At the DFT-PBEsol level, Pt2Al3 [P-3m1] (+1.5% biaxial strain in the (0001) plane) shows an energy relative to the unstrained cell of 6.686 meV/atom and a mean in-plane stress, positive in tension of 4.484 GPa.

According to MACE-MPA-0 (machine-learned potential), rock-salt TiN [Fm-3m] (+1.2% uniaxial strain along [001]) has an energy relative to the unstrained cell of 2.060 meV/atom and a uniaxial stress, positive in tension of 5.698 GPa.

At the PET-OMat-S (machine-learned potential) level, the yttrium scandium indium nitride Y3Sc3InN7 [No. 160] (biaxially strained by -0.75% in the (0001) plane) shows an energy relative to the unstrained cell of 1.789 meV/atom and a mean in-plane stress, positive in tension of -2.958 GPa.

At the PET-OMat-S (machine-learned potential) level, antifluorite sodium selenide (biaxially strained by +1% in the (110) plane) shows an energy relative to the unstrained cell of 0.817 meV/atom and a mean in-plane stress, positive in tension of 0.486 GPa.

According to SevenNet-l3i5 (machine-learned potential), WMo2 intermetallic [No. 69] (biaxially strained by -0.75% in the (001) plane) has an energy relative to the unstrained cell of 1.406 meV/atom and a mean in-plane stress, positive in tension of -1.913 GPa.

According to DFT-PBEsol, the yttrium zinc gallium oxide YZnGaO4 [No. 160] (+1.6% biaxial strain in (10-10), no Poisson relaxation) has an energy relative to the unstrained cell of 5.845 meV/atom and a mean in-plane stress, positive in tension of 5.517 GPa.

At the PET-OMAD-S (machine-learned potential) level, a sheet of InS (+4.5% uniaxial strain along a shortest lattice vector) shows an energy relative to the unstrained cell of 9.068 meV/atom and a uniaxial stress, positive in tension of 1.986 N/m.

At the DFT-r2SCAN level, GaBAs2 [R3m] (+3% uniaxial strain along [0001]) shows an energy relative to the unstrained cell of 10.70 meV/atom and a uniaxial stress, positive in tension of 6.223 GPa.